AuSiF6 (P-1, No. 2) by r²SCAN → mean Au Bader volume 19.1 Å3, mean Si Bader volume 2.3 Å3, mean F Bader volume 13.2 Å3
Ca2Pt3AuSn4 (P-4m2, No. 115) by r²SCAN → mean Ca Bader volume 15.2 Å3, mean Pt Bader volume 28.3 Å3, mean Au Bader volume 25.7 Å3, mean Sn Bader volume 21.7 Å3
Mg2ZnSi (Amm2) by r²SCAN → mean Mg Bader volume 7.0 Å3, mean Zn Bader volume 27.9 Å3, mean Si Bader volume 32.9 Å3
Zr2CrPd (P4/mmm, No. 123) by r²SCAN → mean Zr Bader volume 15.8 Å3, mean Cr Bader volume 18.8 Å3, mean Pd Bader volume 22.3 Å3
YCo2Si4 (Pnma) by r²SCAN → mean Y Bader volume 13.2 Å3, mean Co Bader volume 13.5 Å3, mean Si Bader volume 14.2 Å3
Bi2CrSe4Cl (C2/m, No. 12) by r2SCAN+rVV10 → mean Bi Bader volume 23.0 Å3, mean Cr Bader volume 11.1 Å3, mean Se Bader volume 27.8 Å3, mean Cl Bader volume 27.3 Å3
Zr3N2 (R-3m, No. 166) by r²SCAN → mean Zr Bader volume 15.2 Å3, mean N Bader volume 12.6 Å3
Ba3Ta2S7 (I4/mmm, No. 139) by r2SCAN+rVV10 → mean Ba Bader volume 26.3 Å3, mean Ta Bader volume 12.2 Å3, mean S Bader volume 27.1 Å3